| compound | space group | case | theory | total magnetisation (charge state -1) [μB] | total magnetisation (charge state -2) [μB] |
|---|---|---|---|---|---|
| InGaZnO$_4$ (indium gallium zinc oxide) | P2/m, No. 10 | tin on the indium site next to a missing gallium atom (Sn$_\text{In}$–v$_\text{Ga}$), compositionally ordered alloy | HSE06 | 1 | 0 |